Computed values

r2SCAN + SOC run on BaLaZnRuO6 (I-4) finished: magnetic anisotropy constant = 0.13 MJ/m³, magnetic anisotropy energy = 0.10 meV per magnetic atom
r2SCAN + SOC run on NaCl-type MnN finished: magnetic anisotropy constant = -1.08 MJ/m³, magnetic anisotropy energy = -0.12 meV per magnetic atom
r2SCAN + SOC run on Y3Fe2 (P4/mbm) finished: magnetic anisotropy constant = 0.41 MJ/m³, magnetic anisotropy energy = 0.15 meV per magnetic atom, magnetic anisotropy field = 3.4 T, magnetic hardness parameter = 2.37, bound on the energy product = 18 kJ/m³, spin magnetisation = 0.30 T
r2SCAN + SOC run on ordered Hf0.25Zr0.75Fe2 (R3m) finished: magnetic anisotropy constant = 0.51 MJ/m³, magnetic anisotropy energy = 0.071 meV per magnetic atom, magnetic anisotropy field = 1.4 T, magnetic hardness parameter = 0.85, bound on the energy product = 177 kJ/m³, spin magnetisation = 0.94 T
r2SCAN + SOC run on RbMnRhCl6 (P312) finished: magnetic anisotropy constant = 0.014 MJ/m³, magnetic anisotropy energy = 0.022 meV per magnetic atom, spin magnetisation = 0.23 T
r2SCAN + SOC run on YZr2Co9 (R-3m) finished: magnetic anisotropy constant = 1.21 MJ/m³, magnetic anisotropy energy = 0.14 meV per magnetic atom, magnetic anisotropy field = 3.8 T, magnetic hardness parameter = 1.52, bound on the energy product = 131 kJ/m³, spin magnetisation = 0.81 T
r2SCAN + SOC run on FePtAl2 (Fm-3m) finished: magnetic anisotropy constant = 7.27 MJ/m³, magnetic anisotropy energy = 2.4 meV per magnetic atom
r2SCAN + SOC run on Fe6CoPt5 (Immm) finished: magnetic anisotropy constant = 5.52 MJ/m³, magnetic anisotropy energy = 0.80 meV per magnetic atom, magnetic anisotropy field = 8.6 T, magnetic hardness parameter = 1.63, bound on the energy product = 518 kJ/m³, spin magnetisation = 1.61 T
r2SCAN + SOC run on Ni15ZnAl4 (P4/mmm) finished: magnetic anisotropy constant = 0.018 MJ/m³, magnetic anisotropy energy = 0.0016 meV per magnetic atom, spin magnetisation = 0.27 T
r2SCAN + SOC run on Fe5CoGa2 (Pbam) finished: magnetic anisotropy constant = 0.13 MJ/m³, magnetic anisotropy energy = 0.013 meV per magnetic atom, magnetic hardness parameter = 0.24, bound on the energy product = 238 kJ/m³, spin magnetisation = 1.73 T
r2SCAN + SOC run on Ta3MnFe2 (Cmmm) finished: magnetic anisotropy constant = 1.96 MJ/m³, magnetic anisotropy energy = 0.52 meV per magnetic atom, magnetic anisotropy field = 18 T, magnetic hardness parameter = 5.88, bound on the energy product = 14 kJ/m³, spin magnetisation = 0.27 T
r2SCAN + SOC run on Nb6MnGa2 (P-62m) finished: magnetic anisotropy constant = -0.11 MJ/m³, magnetic anisotropy energy = -0.11 meV per magnetic atom
r2SCAN + SOC run on V5W4Fe (P4/mmm) finished: magnetic anisotropy constant = -1.12 MJ/m³, magnetic anisotropy energy = -0.33 meV per magnetic atom
r2SCAN + SOC run on Ni2Pd3Pt3 (Pmmm) finished: magnetic anisotropy constant = 1.44 MJ/m³, magnetic anisotropy energy = 0.51 meV per magnetic atom, magnetic anisotropy field = 9.3 T, magnetic hardness parameter = 3.48, bound on the energy product = 30 kJ/m³, spin magnetisation = 0.39 T
r2SCAN + SOC run on V2MnFe (P4/mmm) finished: magnetic anisotropy constant = -0.010 MJ/m³, magnetic anisotropy energy = -0.0008 meV per magnetic atom, spin magnetisation = 0.21 T
r2SCAN + SOC run on KMnInI4 (P2_1/m) finished: magnetic anisotropy constant = 0.12 MJ/m³, magnetic anisotropy energy = 0.22 meV per magnetic atom